With r²SCAN, we obtain for tetragonal YCu4Zn8 (space group #139) an unscreened intraband plasma energy of 5.07 eV, a minimum Drude plasma frequency over polarization directions of 4.92 eV, a first (lowest) plasmon energy of 12.98 eV, a −Re(ε)/Im(ε) at a wavelength of 633 nm of 0.86, a fraction of incident sunlight absorbed by an opaque specimen of 28 % and a visible light transmittance of a 10 nm film of 30 %. Calculations on monoclinic RuIrSi2 (space group #8) with r²SCAN yield an unscreened intraband plasma energy of 4.01 eV, a minimum Drude plasma frequency over polarization directions of 2.82 eV, a first (lowest) plasmon energy of 23.85 eV, a fraction of incident sunlight absorbed by an opaque specimen of 53 %, a visible light transmittance of a 10 nm film of 29 % and a bandwidth of hyperbolic dispersion of 0.00 eV. Calculations on orthorhombic HfZrSb (space group #62) with r²SCAN yield an unscreened intraband plasma energy of 2.85 eV, a minimum Drude plasma frequency over polarization directions of 2.52 eV, a first (lowest) plasmon energy of 17.32 eV, a fraction of incident sunlight absorbed by an opaque specimen of 47 %, a visible light transmittance of a 10 nm film of 27 % and a bandwidth of hyperbolic dispersion of 0.00 eV. Calculations on orthorhombic Mg2Pd8Sb (space group #71) with r²SCAN yield an unscreened intraband plasma energy of 4.40 eV, a minimum Drude plasma frequency over polarization directions of 4.03 eV, a −Re(ε)/Im(ε) at a wavelength of 633 nm of 0.47, a fraction of incident sunlight absorbed by an opaque specimen of 36 %, a visible light transmittance of a 10 nm film of 29 % and a bandwidth of hyperbolic dispersion of 0.00 eV. Calculations on monoclinic Y2Bi2O (space group #12) with r2SCAN+rVV10 yield an unscreened intraband plasma energy of 2.50 eV, a minimum Drude plasma frequency over polarization directions of 1.16 eV, a first (lowest) plasmon energy of 14.01 eV, a fraction of incident sunlight absorbed by an opaque specimen of 58 %, a visible light transmittance of a 10 nm film of 32 % and a bandwidth of hyperbolic dispersion of 0.23 eV. With r²SCAN, we obtain for tetragonal CaIr4B4 (space group #86) an unscreened intraband plasma energy of 3.06 eV, a minimum Drude plasma frequency over polarization directions of 1.73 eV, a first (lowest) plasmon energy of 21.57 eV, a fraction of incident sunlight absorbed by an opaque specimen of 52 %, a visible light transmittance of a 10 nm film of 25 % and a bandwidth of hyperbolic dispersion of 0.10 eV. Calculations on Ti2RhC (space group R-3m) with r²SCAN yield an unscreened intraband plasma energy of 4.18 eV, a minimum Drude plasma frequency over polarization directions of 3.38 eV, a first (lowest) plasmon energy of 10.90 eV, a fraction of incident sunlight absorbed by an opaque specimen of 44 %, a visible light transmittance of a 10 nm film of 23 % and a bandwidth of hyperbolic dispersion of 0.00 eV. Calculations on VZnAl2 (space group I-4m2) with r²SCAN yield an unscreened intraband plasma energy of 3.80 eV, a minimum Drude plasma frequency over polarization directions of 3.67 eV, a first (lowest) plasmon energy of 16.72 eV, a fraction of incident sunlight absorbed by an opaque specimen of 51 %, a visible light transmittance of a 10 nm film of 23 % and a bandwidth of hyperbolic dispersion of 0.00 eV.